Simulation summary

Within r2SCAN+rVV10, BaNi2 intermetallic in P21/m is found to have a resistivity times mean free path along worst axis of 71.0 ×10⁻¹⁶ Ω m² and a spin polarisation of current of 39 %.